Sn2SiGe3 [P3m1]
functional: LDA
volume of the unit cell: 149.6 Å³
number of formula units Z: 1
volume per atom: 24.93 Å³